First-principles data

HSE06 + SOC gives p-type carriers in α-La2S3 a peak relaxation-time-normalized power factor at 300 K of 12 ×10¹⁰ W/(m K² s), a peak relaxation-time-normalized power factor at 600 K of 24 ×10¹⁰ W/(m K² s) and a peak relaxation-time-normalized power factor at 900 K of 31 ×10¹⁰ W/(m K² s). DFT-r2SCAN gives kesterite SnZnCu2S4 (+1% strain applied along the [001] axis) a wavenumber of the lowest-lying optical phonon at the Brillouin zone centre (negative if imaginary) of 77.65 1/cm. DFT-r2SCAN predicts that Au2Mg2SrGe2 in R-3m, rhombohedral has a bare Drude plasma energy of 4.77 eV, a lowest bare plasma energy over all polarisations of 3.31 eV, a lowest plasmon energy ħω_pl of 12.89 eV, a total solar absorptance of an opaque surface of 51 %, a daylight transmittance of a 10 nm film of 39 % and a width of the energy range where the principal components of Re ε differ in sign of 0.00 eV. DFT-r2SCAN gives Ca2MgIn2 in P4/mbm a real relative permittivity (n² − k²) at 633 nm of -8.7 and an absorptive part ε2 of the complex permittivity for 633 nm light of 6.8. r2SCAN shifted to the HSE06 gap + SOC gives TlY(CO3)2 in C2/c a zero-frequency electronic refractive index of 1.81, an optical dielectric constant of 3.26, a 589 nm refractive index of 1.83, a birefringence in the long-wavelength limit of 0.132, a Δn at 589 nm of 0.140 and a constringence of 40. DFT-r2SCAN predicts that Pd3In2S2 in R-3m has a DOS at the Fermi level of 0.37 per eV per atom. r2SCAN shifted to the HSE06 gap predicts that GdBaLiS3 in C2/m, monoclinic has a zero-frequency electronic refractive index of 2.26, an optical dielectric constant of 5.11, a 589 nm refractive index of 2.38, a birefringence in the long-wavelength limit of 0.074, a Δn at 589 nm of 0.089 and a constringence of 14. r2SCAN + SOC predicts that holes in GaMoO4F in P4/nmm has a peak thermoelectric power factor per relaxation time at 300 K for a thermopower magnitude of 100 μV/K or more of 6.9 ×10¹⁰ W/(m K² s). DFT-PBEsol gives AgCuBa2O8 in P1, triclinic (remark: doubtful: it relaxed to a cell whose proportions differ from the given one's by over 8%) an aggregate compressional wave velocity VP of 3.643 km s⁻¹, a polycrystalline shear wave velocity of 1.764 km s⁻¹ and a Debye characteristic temperature from elastic data of 239.7 K. r2SCAN+rVV10 with dielectric-dependent hybrid r2SCAN band edges predicts that tetragonal silver gallium sulfide (101) deposited on tetragonal zinc silicon arsenide (101) (remark: this method missed its lab check) has a valence band offset of AgGaS2 with respect to ZnSiAs2 of -1.62 eV and a conduction band offset of AgGaS2 with respect to ZnSiAs2 of -0.74 eV. the learned potential PET-MAD, at its own relaxed structure and not DFT's predicts that In2Zn5O8 in P2/m, monoclinic has an equilibrium volume predicted by a machine-learned interatomic potential of 12.43 Å³ per atom, a ML-potential energy of formation for structures optimised with the same potential of -1.686 eV atom⁻¹ and a ΔE_MLIP vs. competing phases (all phases MLIP-relaxed) of 39 meV atom⁻¹. r2SCAN+U+rVV10 predicts that CoHgTlCl5 in C2/c, monoclinic has an average Tl Bader charge of 0.78 e, an average Hg Bader charge of 0.97 e, an average Co Bader charge of 1.23 e and an average Cl Bader charge of -0.60 e. DFT-HSE06 predicts that SnThRb2S4 in P2/m, monoclinic has a cell volume per atom of 30 Å³ per atom. optB88-vdW predicts that GaPdRhMg in F-43m, cubic has a formation energy from the elements of -0.7 eV atom⁻¹. r2SCAN+rVV10 gives rhombohedral thallium bismuth telluride (11-20) with a rhombohedral PdCoO2(01-12) overlayer a shortest nearest-neighbor distance across the interface of 2.39 Å and an interface dipole (ID) of 0.50 eV. DFT-r2SCAN gives ZnMg2F6 in Pnnm, orthorhombic (remark: without LO-TO splitting) a maximum zone-center phonon frequency (no LO-TO splitting) of 572 1/cm. r2SCAN+rVV10 predicts that orthorhombic lithium triborate (210) with a rhombohedral boron(10-11) overlayer has a W_sep of 1.68 J/m2, a shortest nearest-neighbor distance across the interface of 1.42 Å and an interface dipole (ID) of 0.40 eV. DFT-HSE06 gives TlBO2 in R-3c, rhombohedral a calculated electronic band gap of 3.8 eV. DFT-HSE06 predicts that Al5La9Se21 in R3, rhombohedral has a calculated electronic band gap of 2.7 eV. DFT-r2SCAN gives CrMo4W7 in P1, triclinic a N_5d(EF) of W in states/(eV·W atom) of 0.35, a N_4d(EF) of Mo in states/(eV·Mo atom) of 0.39 and a N_3d(EF) of Cr in states/(eV·Cr atom) of 0.59. DFT-r2SCAN predicts that HfBaF6 in Fm-3m, cubic has an energy above the hull (EAH) of 74 meV atom⁻¹, a cohesive energy per atom of 5.83 eV atom⁻¹, a density of 3.66 g cm⁻³ and a formation enthalpy with spin-orbit coupling of -4.116 eV atom⁻¹. r2SCAN+rVV10 gives the Mössbauer signal from 119Sn nuclei in SnNp3Cs3Se8 in R-3m, rhombohedral a Sn Mössbauer isomer shift with respect to CaSnO3 or SnO2 of 2.77 mm/s, a quadrupole splitting ΔEQ of Sn of 0.09 mm/s, an electric field gradient Vzz at Sn of -1.05 ×10²¹ V/m² and an asymmetry parameter η of the Sn EFG tensor of 0.00. DFT (LDA) predicts that L12 Au3Ni in Pm-3m, cubic has a wavenumber of the lowest-lying optical phonon at the Brillouin zone centre (negative if imaginary) of 94.14 1/cm. DFT-r2SCAN gives the (133) surface of Fe2Pd6Cu in Fmmm a workfunction of 4.8 eV.